{"formula": "Hf26.9Zr5.1Ba2O66 glass", "xc": "r²SCAN+rVV10", "remark": "a learned potential made the glass", "average Z*(Ba) [e]": 2.92, "average Z*(Hf) [e]": 4.95, "average Z*(O) [e]": -2.50, "average Z*(Zr) [e]": 5.05}